Simulation summary

- ordered In0.75Ga0.25 (Imm2, No. 44): r²SCAN CIELAB lightness 97, CIELAB a* 0.00, b* 0.00, chroma C* 0.00
- Sr3YFe2O9 (P-3m1, No. 164): r2SCAN+U CIELAB lightness 46, CIELAB a* 5, b* -12, chroma C* 13